Ba3Bi2MgO9 in P-3m1; r2SCAN; Pugh ratio (K/G) 1.54; speed of longitudinal sound waves 5.38 km s⁻¹; transverse acoustic velocity 3.17 km s⁻¹; vm 3.52 km s⁻¹; characteristic Debye temperature Θ 427 K; minimum lattice thermal conductivity κ_min 1.1 W/m-K
La3RhSi2 in Pnma; r2SCAN (remark: metallic, and in good metals electrons carry most of the heat); Pugh ratio (K/G) 2.36; speed of longitudinal sound waves 3.93 km s⁻¹; transverse acoustic velocity 2.05 km s⁻¹; vm 2.29 km s⁻¹; characteristic Debye temperature Θ 230 K; minimum lattice thermal conductivity κ_min 0.51 W/m-K
Ag3TaS4 in P-43m; r2SCAN+rVV10; Pugh ratio (K/G) 2.44; speed of longitudinal sound waves 2.88 km s⁻¹; transverse acoustic velocity 1.48 km s⁻¹; vm 1.66 km s⁻¹; characteristic Debye temperature Θ 165 K; minimum lattice thermal conductivity κ_min 0.36 W/m-K
BaYMn2O5 in P4/nmm; r2SCAN+U; Pugh ratio (K/G) 1.89; speed of longitudinal sound waves 6.27 km s⁻¹; transverse acoustic velocity 3.49 km s⁻¹; vm 3.89 km s⁻¹; characteristic Debye temperature Θ 491 K; minimum lattice thermal conductivity κ_min 1.3 W/m-K
ordered ScRu2Ga0.5Al0.5 in P4/mmm; r2SCAN (remark: metallic, and in good metals electrons carry most of the heat); Pugh ratio (K/G) 2.45; speed of longitudinal sound waves 5.80 km s⁻¹; transverse acoustic velocity 2.98 km s⁻¹; vm 3.34 km s⁻¹; characteristic Debye temperature Θ 405 K; minimum lattice thermal conductivity κ_min 1.1 W/m-K
Na3MnF6 in P21/c; r2SCAN+U; Pugh ratio (K/G) 2.23; speed of longitudinal sound waves 5.11 km s⁻¹; transverse acoustic velocity 2.71 km s⁻¹; vm 3.03 km s⁻¹; characteristic Debye temperature Θ 390 K; minimum lattice thermal conductivity κ_min 1.1 W/m-K
SrAgIn2 in Cmcm; r2SCAN (remark: metallic, and in good metals electrons carry most of the heat); Pugh ratio (K/G) 1.91; speed of longitudinal sound waves 3.45 km s⁻¹; transverse acoustic velocity 1.92 km s⁻¹; vm 2.14 km s⁻¹; characteristic Debye temperature Θ 215 K; minimum lattice thermal conductivity κ_min 0.46 W/m-K
C4H14CaN2O7 in P-1; r2SCAN+rVV10; Pugh ratio (K/G) 2.47; speed of longitudinal sound waves 4.06 km s⁻¹; transverse acoustic velocity 2.08 km s⁻¹; vm 2.33 km s⁻¹; characteristic Debye temperature Θ 335 K; minimum lattice thermal conductivity κ_min 1.1 W/m-K